Calculated properties

[DFT-PBEsol] Nb4Mo3Ru2 (P-3m1, trigonal): unit-cell volume = 142.4 Å³, number of formula units Z = 1
[r2SCAN+rVV10] NaPuSn2Br8 (P-1, triclinic): cell volume = 404.3 Å³, number of formula units Z = 1, volume per atom = 33.69 Å³
[r2SCAN+D3(BJ)+SOC] LaZnGa (Imm2): volume of the conventional unit cell (Z = 4) = 263.7 Å³
[DFT (r2SCAN)] Li3NbS4 (I-42m, tetragonal): cell volume (16 atoms) = 348.2 Å³, volume per atom = 21.76 Å³
[PET-OMat-S (machine-learned potential)] CdZnSiTe4 (C2, monoclinic): unit cell volume (14 atoms) = 471.1 Å³
[r2SCAN+D3(BJ)] ordered Si0.5Ge0.5S1.5Se0.5 (P1, triclinic): conventional cell volume = 156.6 Å³, number of atoms in the cell = 6
[DFT (r2SCAN)] HfGeSi2O8 (Pmmm, orthorhombic): unit cell volume (12 atoms) = 113.5 Å³
[DFT (r2SCAN)] MnFeCo4Ni4 (Pmm2) (remark: doubtful): unit cell volume = 111.2 Å³, number of atoms in the cell = 10
[DFT-PBE] Mo4ZrN5 (Immm, orthorhombic): volume of the conventional unit cell = 212.1 Å³, number of formula units Z = 2
[r2SCAN+rVV10] Ag16Hg7Sn8VSe32 (P1, triclinic): unit cell volume = 1748 Å³, number of formula units Z = 1, volume per atom = 27.31 Å³
[DFT (r2SCAN)] Hg3ScHf5N5 (P3m1): cell volume = 201.3 Å³, number of formula units Z = 1
[r2SCAN+rVV10] NaSnP (R3m): cell volume (hexagonal axes) = 230.4 Å³, number of formula units Z = 3
[revPBE] Th3Si2 (P4/mbm, tetragonal): volume of the conventional unit cell = 259.1 Å³, number of atoms in the cell = 10
[SevenNet-l3i5 (machine-learned potential)] W2PtNi (Pmmm, orthorhombic): volume of the unit cell = 58.66 Å³, number of formula units Z = 1
[hybrid DFT (HSE06)] YAgTe2 (P212121, orthorhombic): volume of the conventional unit cell (16 atoms) = 480.7 Å³, volume per atom = 30.04 Å³
[DFT-PBEsol] PoAlGaO4 (I-4m2, tetragonal): cell volume V = 265.6 Å³, number of formula units Z = 2